First-principles data

formula & space group & theory & result \\
\hline
Hf1 Ru1 Ta4 & P4mm, no. 99 & r2SCAN & unit cell volume (Z = 1) 106.1 Å³ \\
Au2 In1 La1 Zn2 & C2/m, no. 12 & SevenNet-l3i5 (machine-learned potential) & unit cell volume 257.9 Å³; number of atoms in the cell 12 \\
Br1 Ca3 Cl2 P1 & P4/mmm, no. 123 & PET-OMAD-S (machine-learned potential) & unit cell volume (7 atoms) 183.3 Å³ \\
Cd4 Se3 Te1 & I$\bar{4}$2m, no. 121 & r2SCAN+rVV10 & unit cell volume 477.8 Å³; number of formula units Z 2 \\
Al3 As6 Ga2 In1 & P1, no. 1 & PBE & unit cell volume (Z = 2) 587.2 Å³; volume per atom 24.47 Å³ \\
α-GeTe & R3m & PBEsol & unit cell volume (hexagonal axes, Z = 3) 157.1 Å³ \\
ordered Zn$_{0.5}$Cd$_{0.5}$Sc$_{2}$O$_{4}$ & F$\bar{4}$3m, no. 216 & PBEsol & unit cell volume 688.9 Å³; number of atoms in the cell 56 \\
Cd1 Ge1 S2 & P4/mmm, no. 123 & r2SCAN & unit cell volume 80.00 Å³; number of atoms in the cell 4 \\
Os1 Te1 U1 & F$\bar{4}$3m, no. 216 & r2SCAN+rVV10 & unit cell volume (12 atoms) 279.8 Å³ \\
Li2 O3 Pb1 & C2/c, no. 15 & r2SCAN & unit cell volume (Z = 4) 256.3 Å³ \\
Cd1 Se1 Zr3 & Cmcm, no. 63 & HSE06 & unit cell volume 443.3 Å³; number of atoms in the cell 20 \\
CoNi2Al3 & Cmmm & PET-OMat-S (machine-learned potential) & unit cell volume 142.9 Å³; number of atoms in the cell 12 \\